With r²SCAN, we obtain for Be2Ge2AsP3 (C2) a hole effective mass at 20° from the a axis of 0.22 mₑ, an effective hole mass parallel to b of 0.37 mₑ and a mh* (20° from c*) of 0.89 mₑ. With r²SCAN, we obtain for SnSiF6 (C2/c) (at 300 K) a κL of 1.1 W m-1 K-1, a kL (no isotope scattering) of 1.1 W m-1 K-1, a lattice thermal conductivity κL for 100 nm grains of 0.99 W m-1 K-1, a lattice contribution to the thermal diffusivity of 0.42 mm²/s, a ρc_v of 2.53 MJ/(m³ K) and an anharmonic linewidth/frequency (heat-capacity-weighted, %) of 4.8. Calculations on Rb2AuCd (R3m) with vdW-DF3-opt2 yield a total magnetic moment per atom of 0.0 μ_B/atom. With r²SCAN, we obtain for AgInSnS4 (Imma) a single-axis rms displacement u_rms (Ag, 298 K) of 0.136 angstrom, a single-axis rms displacement u_rms (In, 298 K) of 0.108 angstrom, a single-axis rms displacement u_rms (Sn, 298 K) of 0.098 angstrom and a single-axis rms displacement u_rms (S, 298 K) of 0.098 angstrom.